Q: What does DFT (r2SCAN) give for SnZrTe (P4/nmm)?
A: The DOS within ~0.2 eV of E_F is 0.232 states/eV per atom.

Q: What does rVV10 give for Zr3Te4 (R-3m)?
A: The DOS within ~0.2 eV of E_F is 0.788 states/eV per atom, the modulus of rigidity (Hill average) is 11.64 GPa, the Young's modulus E in the Hill approximation is 31.85 GPa, the elastic tensor component C11 is 57.94 GPa, the elastic tensor component C12 is 24.04 GPa and the elastic tensor component C13 is 35.62 GPa.

Q: What does DFT (r2SCAN) give for the (10-10) surface of Bi2Hg (P-3m1) (3.9 Å thin film)?
A: The DOS within ~0.2 eV of E_F is 0.454 states/eV per atom.

Task: estimate the optB86b-vdW+SOC result for Pt4CrHf (Pmmm) (remark: not the ground state).
Answer: DOS within ~0.2 eV of E_F 0.706 states/eV per atom, maximum local spin moment 1.993 μ_B and largest orbital moment magnitude on any atom 0.055 μ_B

Q: What does OFR2 give for trizinc diantimonide (R-3c)?
A: The DOS within ~0.2 eV of E_F is 0.068 states/eV per atom.

Q: What does DFT (r2SCAN) give for IrNbTaHf (F-43m)?
A: The DOS within ~0.2 eV of E_F is 0.834 states/eV per atom and the average band velocity magnitude at E_F is 3.396 10⁵ m/s.

Task: estimate the HSE12s+SOC result for Al5Ir4 (P-1).
Answer: DOS within ~0.2 eV of E_F 0.165 states/eV per atom

Q: What does DFT-LDA give for Ba2SrInN (P4/mmm)?
A: The DOS within ~0.2 eV of E_F is 1.223 states/eV per atom.

Q: What does r²SCAN+rVV10 give for Rh8Ge (I4/mmm) (+1.5% biaxial strain in the (110) plane)?
A: The DOS within ~0.2 eV of E_F is 1.402 states/eV per atom.

Q: What does hybrid DFT (HSE06) give for a slab model of the (100) surface of CuPd2Fe (approximately 8 Å in thickness, {110}-oriented with respect to the parent tetragonal axes) (remark: doubtful: the cells may be in different spin or electronic states, so their differences needn't come from the stated change)?
A: The DOS within ~0.2 eV of E_F is 0.207 states/eV per atom, the electron spin polarization in an energy window around E_F is 3.40 % and the maximum local spin moment is 3.643 μ_B.

Q: What does DFT (PBEsol) give for Pt2TaS4Te2 (C2/m)?
A: The DOS within ~0.2 eV of E_F is 0.596 states/eV per atom.

Task: estimate the BEEF-vdW result for AlW (I4_1/amd).
Answer: DOS within ~0.2 eV of E_F 0.453 states/eV per atom

Task: estimate the DFT (PBEsol) result for NbW5Mo (Fmm2) (-2% biaxial strain in the (010) plane).
Answer: DOS within ~0.2 eV of E_F 0.430 states/eV per atom, energy difference ΔE with respect to the unstrained lattice 22.09 meV/atom and average in-plane stress (tensile positive) -11.50 GPa

Task: estimate the HISS result for Pd2Sr3Ge4 (C2/m).
Answer: DOS within ~0.2 eV of E_F 0.327 states/eV per atom

Task: estimate the DFT (r2SCAN) result for Rh4VNb3 (I4/mmm).
Answer: DOS within ~0.2 eV of E_F 0.878 states/eV per atom

Q: What does DFT-LDA give for In2CuAg (I4/mmm)?
A: The DOS within ~0.2 eV of E_F is 0.339 states/eV per atom and the average band velocity magnitude at E_F is 10.81 10⁵ m/s.

Task: estimate the DFT (PBEsol) result for Y5SbP4 (Immm) ([010], [001] shear strain component = +6.75%).
Answer: DOS within ~0.2 eV of E_F 0.151 states/eV per atom, energy difference ΔE with respect to the unstrained lattice 12.12 meV/atom and σ_shear 2.470 GPa

Q: What does DFT (PBEsol) give for the (11-20) surface of InAg3Au (R3m) (7.4 Å thin film)?
A: The DOS within ~0.2 eV of E_F is 0.274 states/eV per atom.

Q: What does DFT (r2SCAN) give for PbPt2Pu2 (P4/mbm)?
A: The DOS within ~0.2 eV of E_F is 0.933 states/eV per atom, the electron spin polarization in an energy window around E_F is 58.31 % and the maximum local spin moment is 4.802 μ_B.

Task: estimate the TM result for B1 titanium monocarbide (-1% axial strain in the [110] direction).
Answer: DOS within ~0.2 eV of E_F 0.143 states/eV per atom, energy difference ΔE with respect to the unstrained lattice 1.325 meV/atom and uniaxial stress (+ tensile, − compressive) -3.419 GPa

Q: What does DFT (r2SCAN) give for the (10-10) surface of β-Cr2N (P-31m) (16.3 Å film)?
A: The DOS within ~0.2 eV of E_F is 0.899 states/eV per atom.

Q: What does DFT-LDA give for Mo3W (P2_1/m)?
A: The DOS within ~0.2 eV of E_F is 0.887 states/eV per atom.

Task: estimate the DFT (r2SCAN) result for the (10-10) surface of AlPd4YMg2 (R-3m) (6.5 Å thin film) (remark: doubtful).
Answer: DOS within ~0.2 eV of E_F 0.371 states/eV per atom

Q: What does rSCAN give for V2Ir3Zn (P4/mmm) (at 1.5 GPa)?
A: The DOS within ~0.2 eV of E_F is 0.861 states/eV per atom.

Task: estimate the DFT (PBEsol) result for Mo5NbTiTa (I4mm).
Answer: DOS within ~0.2 eV of E_F 0.635 states/eV per atom

Task: estimate the DFT (PBEsol) result for CdAu2GeSe4 (Amm2).
Answer: DOS within ~0.2 eV of E_F 0.427 states/eV per atom

Q: What does AM05 give for Pt5Mo (Cmmm)?
A: The DOS within ~0.2 eV of E_F is 1.124 states/eV per atom.

Task: estimate the DFT (PBEsol) result for Al3InLa (I4mm).
Answer: DOS within ~0.2 eV of E_F 0.513 states/eV per atom, direction-averaged Drude plasma frequency 4.956 eV, unscreened plasma energy in the basal plane 4.763 eV, intraband plasma frequency ω_p (E ∥ c) 5.321 eV, ⟨ρλ⟩ (orientational average) 13.41 10⁻¹⁶ Ω m² and in-plane ρλ product 14.85 10⁻¹⁶ Ω m²

Q: What does r²SCAN+rVV10 give for MoZrSi (I4/mmm)?
A: The DOS within ~0.2 eV of E_F is 0.483 states/eV per atom and the E − E(Pnma) is 84.49 meV/atom.

Q: What does AM05 give for In2Ti2N (R-3m)?
A: The DOS within ~0.2 eV of E_F is 0.540 states/eV per atom.

Q: What does hybrid DFT (HSE06) give for Mo4WTa (Cmmm) (under biaxial strain of -2% in the (010) plane)?
A: The DOS within ~0.2 eV of E_F is 0.380 states/eV per atom, the energy difference ΔE with respect to the unstrained lattice is 24.80 meV/atom and the average in-plane stress (tensile positive) is -12.70 GPa.

Q: What does WC give for Au5Pt (C2/m) (at 12 gigapascals)?
A: The DOS within ~0.2 eV of E_F is 0.337 states/eV per atom.